Computed values

- orthorhombic Y2PdSn4 (Amm2): r²SCAN bulk modulus 72 GPa
- rhombohedral Nd2Fe15Al2 (R-3m): r²SCAN mean Bader basin volume (Nd) 18.7 Å³, mean Bader basin volume (Fe) 14.3 Å³, mean Bader basin volume (Al) 10.7 Å³
- Mg2NiCuGe2 (Ibam): r²SCAN plasma frequency 5.31 eV, rms Fermi velocity 6.51 ×10⁵ m/s, resistivity times mean free path 11.8 ×10⁻¹⁶ Ω m², lowest plasma frequency 4.70 eV, highest plasma frequency 5.62 eV, resistivity times mean free path along best axis 10.2 ×10⁻¹⁶ Ω m²
- orthorhombic ordered Sr0.75Ca0.25Po (Cmmm): r²SCAN+rVV10 electron density of states mass 0.82 m_e, effective density of conduction states at 300 K 1.9e+19 per cm³, distance to the next conduction band 0.01 eV, hole mass 0.58 m_e, hole density of states mass 1.1 m_e, effective density of valence states at 300 K 2.7e+19 per cm³
- rhombohedral Ca2MnRh3 (R-3m): r²SCAN (remark: metallic, and in good metals electrons carry most of the heat) bulk over shear modulus 2.41, longitudinal sound speed 4.97 km/s, transverse sound speed 2.57 km/s, mean sound speed 2.88 km/s, Debye temperature 328 K, minimum lattice thermal conductivity 0.82 W/(m K)
- BiNiO3 (R3c): r²SCAN energy of formation -1.13 eV per atom
- Pm-3m Sc3InN(111) on a R-3m Ca2Pt3O8(0001) substrate: r²SCAN+rVV10 shortest distance across 1.91 Å, interface dipole 1.81 eV
- BiMgO3 (Pnma): r²SCAN (remark: has imaginary modes; may be too low, without LO-TO splitting) highest phonon frequency 542 cm-1
- monoclinic KRbAuBr3F (Pm): SevenNet-l3i5 (machine-learned potential) lowest optical phonon at the zone centre (negative if imaginary) 29.00 cm⁻¹
- triclinic Ba13Nb14O42 (P-1): r²SCAN (remark: metallic, and in good metals electrons carry most of the heat) bulk over shear modulus 1.82, longitudinal sound speed 7.04 km/s, transverse sound speed 3.96 km/s, mean sound speed 4.41 km/s, Debye temperature 546 K, minimum lattice thermal conductivity 1.4 W/(m K)
- tetragonal SrEu2SbBr3 (P4/mmm): HSE calculated least direct gap 1.18 eV
- tetragonal CsNa2TaP8 (P4/nnc): r²SCAN+rVV10 density 3.16 g/cm³, energy above competing phases 139 meV/atom, cohesive energy 3.73 eV/atom
- Sc3AsSeS (Imm2): MS-B86bl energy of formation -1.64 eV per atom
- Fe2NbSi (Fm-3m): r²SCAN elastic constant (C11) 325 GPa, elastic constant (C12) 133 GPa, elastic constant (C44) 112 GPa
- hexagonal BaNi3Ge2(11-22) (P63/mmc), no spin: r²SCAN surface energy 1.11 J/m²
- tetragonal ZrTi2Pd4Sb4 (I-42m): r²SCAN bulk over shear modulus 2.75, longitudinal sound speed 4.72 km/s, transverse sound speed 2.34 km/s, mean sound speed 2.62 km/s, Debye temperature 279 K, minimum lattice thermal conductivity 0.67 W/(m K)
- AgAlSiSe4 (I-4), electrons: r²SCAN with spin–orbit coupling Seebeck coefficient at 900 K (doping 1e+18 per cm³) -576 μV/K, Seebeck coefficient at 900 K (doping 1e+19 per cm³) -383 μV/K, Seebeck coefficient at 900 K (doping 1e+20 per cm³) -219 μV/K, Seebeck coefficient at 900 K (doping 1e+21 per cm³) -114 μV/K
- BaMn(SO4)2 (P321): r²SCAN+U net moment 0.42 μB per atom
- ScInW2O8 (P-3m1): r²SCAN+U (remark: without LO-TO splitting) top optical phonon 1012 cm⁻¹
- W2Cu (Fmmm): DFT-LDA density of states within about 0.2 eV of the Fermi level 0.579 states/eV per atom, mean Fermi velocity 5.832 10⁵ m/s
- FrBiHgTe3 (Cmcm): r²SCAN+rVV10 energy above hull 0.0 meV/atom, density 7.37 g/cm³, formation energy with spin-orbit coupling -0.525 eV/atom
- C3H6N6O (P21/c): r²SCAN+rVV10 electrons per atom (filled shells, N 2p) 2.9, band centre from the valence band top (filled shells, N 2p) -4.37 eV
- PtGe3P2 (P1): r²SCAN elastic constant (C11) 179 GPa, elastic constant (C12) 67.6 GPa, elastic constant (C13) 84.8 GPa, elastic constant (C22) 243 GPa, elastic constant (C23) 54.4 GPa, elastic constant (C33) 197 GPa
- Hf6PdGe2 (P-62m): r²SCAN nearest neighbours (Hf–Pd) 2.66 Å, nearest neighbours (Hf–Ge) 2.83 Å
- film of Fm-3m Rb2S(110) on Fm-3m SnTe(110): r²SCAN+rVV10 with HSE06 band edges valence offset (film less substrate) -1.51 eV, conduction offset (film less substrate) 1.20 eV
- tetragonal ScCo2Ni2InSn2(112) (P-4m2): r²SCAN work function 4.25 eV
- orthorhombic Nd3CoGe2 (Pnma): PBEsol+DMFT at 600 K with a fixed double counting (remark: 4f levels left out) magnetic ions' share of the states at the poorer edge of the gap by DMFT, taken as 0 if there is no gap or a wide band sets it 0.00 %
- rhombohedral Ba6RhPtAu2 (R3): r²SCAN states at the Fermi level per eV per atom of its element (Ba 5d) 0.69, states at the Fermi level per eV per atom of its element (Rh 4d) 0.20, states at the Fermi level per eV per atom of its element (Pt 5d) 0.086, states at the Fermi level per eV per atom of its element (Au 5d) 0.024
- tetragonal Mg30FeSnO32 (P4/mmm): r²SCAN+U volume 9.6 Å³ per atom
- orthorhombic Ti2BN (Cmcm): GGA-PBEsol (remark: without LO-TO splitting) top optical phonon 843 cm⁻¹
- NaAlP2Se6, V_{Al}^× in a sheet, 40-atom cell: TM net spin moment of the cell 3 μB, largest spin moment on one atom 0.222 μB
- hexagonal Cd2ZnS3 (P63mc): r²SCANh calculated smallest direct gap 2.371 eV